DFT results

## Mn₂V₂O₇ [#12]
AM05 results
net moment per formula unit: 10.00 μB

## Gd₃Ag₄Pb₄ [#12]
PBE+U results
total spin moment: 0.00 μB/formula unit

## NiHf₆Te₈ [#148]
r2SCAN meta-GGA results
net moment per formula unit: 0.00 μB

## alpha-MnSO₄
GGA-PBE results
net moment: 0.00 μB/formula unit

## Rb₂Ge₂Si₂O₇ [#164]
r²SCAN+rVV10 results
net magnetic moment: 0.00 μB per formula unit

## SbAsS₃ [#14]
r2SCAN meta-GGA results
total magnetic moment: 0.00 μB/formula unit

## WCr2Si6 [I4/mmm]
r2SCAN meta-GGA results
magnetic moment: 0.00 μB per formula unit

## TiMoCo₃Pt₃ [#115]
GGA-PBEsol results
remark: another spin order may be lower
net magnetic moment: 2.88 μB/formula unit